First-principles data

compound & space group & theory & result \\
\hline
Ni$_{24}$O$_{30}$RuZn$_{5}$ & C2/m, no. 12 & r2SCAN+U & unit cell volume (Z = 2) 1116 Å³; volume per atom 9.300 Å³ \\
bismuth orthotantalate & Cmc2$_{1}$, no. 36 & r2SCAN+D3 & unit cell volume 327.8 Å³; number of atoms in the cell 24 \\
Ag$_{4}$Ge$_{8}$HfNb$_{3}$ & I4mm, no. 107 & GGA-PBEsol & unit cell volume (Z = 2) 531.3 Å³ \\
I$_{4}$Nb$_{3}$Se$_{2}$ & Cc, no. 9 & r2SCAN+rVV10 & unit cell volume (Z = 4) 1032 Å³ \\